First-principles data

formula, space group, theory, result
Ca2 Cu1 O4, I4/mmm, HSE06, cell volume V (14 atoms) 162.5 Å³
ordered Ba₂SbI₀.₅Br₀.₅, R3̄m, r²SCAN+rVV10, "unit cell volume (hexagonal axes, 24 atoms) 1040 Å³"
Bi1 Ga2 N3, Cm, PET-MAD-S 1.6 (machine-learned potential), conventional cell volume 329.4 Å³; number of formula units Z 4
B1 Co1 Ni1, Fdd2, PBEsol, unit-cell volume (Z = 16) 436.6 Å³
Li1 Mo2 O4, Fd3̄m, PBEsol, unit cell volume 568.6 Å³; number of atoms in the cell 56
ordered BaMg₁.₅Cd₀.₅Sb₂, C222, PBEsol, conventional cell volume 593.2 Å³; number of atoms in the cell 20
magnesium aluminate spinel, -, r²SCAN+D3(BJ), volume of the unit cell 522.2 Å³; number of atoms in the cell 56
Br6 Na2 Zr1, P3̄1m, r2SCAN, unit cell volume 272.9 Å³; number of atoms in the cell 9
Na2YCuF8, P-1, r2SCAN, unit-cell volume 164.9 Å³; number of atoms in the cell 12
O2 Pb1 Y2, I4/mmm, r2SCAN, cell volume V (Z = 2) 206.4 Å³
CaCu2GaSi, I4mm, PET-OMat-S (machine-learned potential), unit cell volume 172.1 Å³; number of formula units Z 2
Cr1 Sc1 Si1, P4/nmm, r2SCAN, unit cell volume (Z = 2) 102.3 Å³
N7 Ta1 V6, R3̄, PET-OMat-S (machine-learned potential), "cell volume (hexagonal axes, Z = 3) 385.1 Å³; volume per atom 9.170 Å³"
CaHfAu8Sb4, C2/m, vdW-DF, cell volume 641.4 Å³; number of formula units Z 2
Nb2 Pb1, I4/mmm, HSE06, unit-cell volume 117.4 Å³; number of atoms in the cell 6
Al2 O4 Sn1, Ama2, r2SCAN, volume of the unit cell 394.2 Å³; number of atoms in the cell 28; volume per atom 14.08 Å³